DFT (r2SCAN) run on BaHMgP (#129) finished: total magnetic moment = 0.00 μB/formula unit
r2SCAN+rVV10 run on LiNi5P (#123) (remark: another spin order may be lower) finished: total magnetic moment = 1.15 μB/formula unit
DFT (PBE) run on ZrNb2O6 (P42/mnm) finished: total magnetic moment = 0.00 μB/formula unit
PBEsol+SOC run on N2TeU2 (#139) finished: total magnetic moment = 3.35 μB/formula unit
r2SCAN+rVV10 run on RbIBr2 (Pnma) finished: total magnetic moment = 0.00 μB/formula unit
r2SCAN+U+rVV10 run on CrF3Ga (#2) finished: total magnetic moment = 0.00 μB/formula unit
DFT (r2SCAN) run on Rb2ZrO3 (rubidium zirconate) (#36) finished: total magnetic moment = 0.00 μB/formula unit
DFT (r2SCAN) run on O5PaV (#57) finished: total magnetic moment = 0.00 μB/formula unit